compound & symmetry & case & functional & remark & result \\
\hline
Ga$_6$RhRu$_5$ & No. 71 & - & r2SCAN & - & elastic stiffness C11 365 GPa; elastic stiffness C12 171 GPa; elastic stiffness C13 134 GPa; elastic stiffness C22 329 GPa; elastic stiffness C23 173 GPa; elastic stiffness C33 364 GPa \\
titanium nitride (100) (Fm-3m) on SrAgP (10-10) (P6$_3$/mmc) & - & - & r2SCAN+rVV10 & - & shortest film–substrate distance 2.23 Å; interface dipole -0.444 eV \\
NbTaAg$_2$O$_6$ & No. 146 & - & r2SCAN with the gap of HSE06, with independent particles & - & optical constant k of the film at 193 nm 1.32; optical constant n of the film at a wavelength of 193 nm 2.42 \\
AgCeFrS$_3$ & No. 63 & - & r2SCAN+rVV10 & - & number of electrons in occupied 4d states per Ag atom 9.8; occupied Ag 4d band center relative to the valence band maximum -3.53 eV; number of electrons in occupied 5d states per Ce atom 2.2; number of electrons in occupied 4f states per Ce atom 1.0; occupied Ce 4f band center relative to the valence band maximum -0.79 eV; number of electrons in occupied 3p states per S atom 4.7 \\
SnGe6Te8 & R-3 & - & r2SCAN+rVV10 & - & computed band gap 0.00 eV \\
La2Cu2O5 & Pbam & Fe substituting for Cu, 1 in 8 & r2SCAN & doubtful & spin polarisation in the vicinity of the Fermi level 3.60 %; total magnetization of the cell 4.51 μB \\
Mg4GeSiO8 & F-43m & - & the RPA on the bulk modulus (on r2SCAN's orbitals) & - & bulk modulus in the random-phase approximation 185 GPa \\
WCu$_2$S$_4$ & No. 111 & at a temperature of 600 K & r2SCAN+rVV10 & - & median heat-carrier speed in the least thermally conductive direction 1.1 km/s; median τ$_{ph}$ (heat carriers, lowest-κ direction) 19 ps \\
Er4Pb2C & I4/mmm & - & r2SCAN & - & cell volume per atom 25.4 Å3/atom \\
PdNiMg$_2$Ge$_2$ & No. 72 & - & r2SCAN & - & hyperbolic spectral bandwidth Δ(ħω) 0.00 eV; absorptive part ε$_2$ of the interband dielectric function averaged from 800 to 2500 nm 27 \\
Ce2N2H & P-3m1 & - & r2SCAN & - & reflectivity at 450 nm 35 %; reflectivity at 550 nm 33 %; reflectivity at 633 nm 32 %; reflectivity at 650 nm 31 % \\
Mg3Au4Sn & Im-3m & - & r2SCAN & - & avg. Bader vol. (Mg) 5.9 Å^3; avg. Bader vol. (Au) 27.9 Å^3; avg. Bader vol. (Sn) 18.2 Å^3 \\
NaLiMn2Br6 & R3 & - & r2SCAN+U+rVV10 & - & computed E$_g$^dir 4.15 eV \\
Pd$_7$ScAs$_2$ & No. 139 & - & r2SCAN & - & Re(ε) at 633 nm -0.70; imaginary relative permittivity (2nk) at 633 nm 28 \\
OsCsC$_3$O$_3$Cl$_3$ & No. 14 & - & r2SCAN & - & Cs-site V$_{zz}$ 4.42 ×10²¹ V/m²; (V$_{xx}$ − V$_{yy}$)/V$_{zz}$ at the Cs site 0.79; absolute value of eQV_zz/h at the cesium nucleus 0.366 MHz; highest Cs NQR frequency 0.073 MHz \\
C$_{10}$H$_4$Cl$_4$O$_2$ & No. 88 & - & r2SCAN+rVV10 & - & O-site V$_{zz}$ 16.8 ×10²¹ V/m²; (V$_{xx}$ − V$_{yy}$)/V$_{zz}$ at the O site 0.92; absolute value of eQV_zz/h at the oxygen nucleus 10.4 MHz; highest O NQR frequency 2.78 MHz \\